CaC2-I by DFT (PBEsol) => cell volume V 92.84 Å³, number of formula units Z 2
Y36CrMo5O72 (space group P-1, No. 2) by DFT (r2SCAN) => volume of the unit cell (114 atoms) 1530 Å³
Cs4HSeBr (space group I4mm, No. 107) by r2SCAN+rVV10 => cell volume (Z = 2) 565.3 Å³
BaNiIn (space group P63/mmc, No. 194) by DFT (PBEsol) => unit cell volume (6 atoms) 163.8 Å³